DFT results

formula & space group & case & theory & (PF/τ)_max (300 K) [×10¹⁰ W/(m K² s)] & (PF/τ)_max (600 K) [×10¹⁰ W/(m K² s)] & (PF/τ)_max (900 K) [×10¹⁰ W/(m K² s)] \\
\hline
beta-SrCN2 & R-3m & electrons & HSE06 + SOC & 3.2 & 9.0 & 16 \\
KZn(BH4)Cl2 & P21/m & holes & HSE06 + SOC & 10 & 13 & 14 \\